DFT results

When Fm-3m NaF(100) on P212121 GeF2(011) is calculated with r2SCAN+rVV10 with HSE06 band edges, the valence band offset ΔE<sub>v</sub> (positive if lower in GeF<sub>2</sub>) is -1.54 eV and the conduction band offset ΔE<sub>c</sub> (positive if lower in GeF<sub>2</sub>) is 2.16 eV. When the CaIn<sub>2</sub>P<sub>2</sub> (0001)/Al<sub>5</sub>C<sub>3</sub>N (0001) interface is calculated with r2SCAN+rVV10 with HSE06 band edges, the valence band offset ΔE<sub>v</sub> (positive if lower in Al<sub>5</sub>C<sub>3</sub>N) is 1.67 eV and the conduction band offset ΔE<sub>c</sub> (positive if lower in Al<sub>5</sub>C<sub>3</sub>N) is 0.51 eV. When the KZnF<sub>3</sub> (100)/Sr<sub>3</sub>V<sub>2</sub>O<sub>8</sub> (0001) interface is calculated with r2SCAN+rVV10 with HSE06 band edges, the valence band offset ΔE<sub>v</sub> (positive if lower in Sr<sub>3</sub>V<sub>2</sub>O<sub>8</sub>) is -0.997 eV and the conduction band offset ΔE<sub>c</sub> (positive if lower in Sr<sub>3</sub>V<sub>2</sub>O<sub>8</sub>) is 0.148 eV. We ran r2SCAN+rVV10 with HSE06 band edges on P63/mmc SrAgP(0001) on I41/a CaMoO4(112) and found that its valence band offset ΔE<sub>v</sub> (positive if lower in CaMoO<sub>4</sub>) is 4.61 eV and its conduction band offset ΔE<sub>c</sub> (positive if lower in CaMoO<sub>4</sub>) is 0.74 eV. We ran r2SCAN+rVV10 with HSE06 band edges on the Mg<sub>2</sub>Si (110)/CuGaS<sub>2</sub> (110) interface, lattice match 2 and found that its valence band offset ΔE<sub>v</sub> (positive if lower in CuGaS<sub>2</sub>) is 0.694 eV and its conduction band offset ΔE<sub>c</sub> (positive if lower in CuGaS<sub>2</sub>) is -0.952 eV. We ran r2SCAN+rVV10 with HSE06 band edges on the SrZn<sub>2</sub>As<sub>2</sub> (10-11)/Ca<sub>2</sub>SiO<sub>4</sub> (100) interface and found that its valence band offset ΔE<sub>v</sub> (positive if lower in Ca<sub>2</sub>SiO<sub>4</sub>) is 3.61 eV and its conduction band offset ΔE<sub>c</sub> (positive if lower in Ca<sub>2</sub>SiO<sub>4</sub>) is -1.23 eV. When the BaZnF<sub>4</sub> (010)/Zn<sub>2</sub>SnO<sub>4</sub> (010) [spinel (110)] interface is calculated with r2SCAN+rVV10 with HSE06 band edges, the valence band offset ΔE<sub>v</sub> (positive if lower in Zn<sub>2</sub>SnO<sub>4</sub>) is -3.39 eV and the conduction band offset ΔE<sub>c</sub> (positive if lower in Zn<sub>2</sub>SnO<sub>4</sub>) is 0.963 eV. When the KN<sub>3</sub> (112)/CoAsS (010) interface is calculated with r2SCAN+rVV10 with HSE06 band edges, the valence band offset ΔE<sub>v</sub> (positive if lower in CoAsS) is -0.53 eV and the conduction band offset ΔE<sub>c</sub> (positive if lower in CoAsS) is 3.21 eV. We ran r2SCAN+rVV10 with HSE06 band edges on the Sc<sub>2</sub>O<sub>2</sub>S (0001)/FeAs<sub>2</sub> (001) interface and found that its valence band offset ΔE<sub>v</sub> (positive if lower in FeAs<sub>2</sub>) is -1.39 eV and its conduction band offset ΔE<sub>c</sub> (positive if lower in FeAs<sub>2</sub>) is 0.529 eV. We ran r2SCAN+rVV10 with HSE06 band edges on the CuGaSe<sub>2</sub> (110)/SiGe (110) interface (remark: not checked against measurements) and found that its valence band offset ΔE<sub>v</sub> (positive if lower in SiGe) is -0.73 eV. When the AlSb (100)/ZnTe (100) interface, lattice match 2 is calculated with r2SCAN+rVV10 with HSE06 band edges, the valence band offset ΔE<sub>v</sub> (positive if lower in ZnTe) is 0.07 eV. We ran r2SCAN+rVV10 with HSE06 band edges on R-3c Ga2O3(01-12) on R-3 ZnSnF6(01-12) and found that its valence band offset ΔE<sub>v</sub> (positive if lower in ZnSnF<sub>6</sub>) is 1.62 eV and its conduction band offset ΔE<sub>c</sub> (positive if lower in ZnSnF<sub>6</sub>) is -0.0753 eV.